Computed values

Q: What does AMSET without the carriers' screening of phonons (r2SCAN's bands fitted to HSE06's, with spin-orbit coupling) give for ordered CdSe0.5S0.5 [P3m1]?
A: The share of polar phonons in the pure crystal's scattering of holes at 600 K is 94 %, the ratio of the best axis's peak power factor with holes at 600 K by AMSET to the worst axis's at that doping is 2.9, the peak power factor with holes at 600 K by AMSET along the best axis is 7.7 μW/(cm K²), the conductivity with 10¹⁹ holes per cm³ at 600 K by AMSET is 12 S/cm and the mobility with 10¹⁹ holes per cm³ at 600 K by AMSET is 7 cm²/(V s).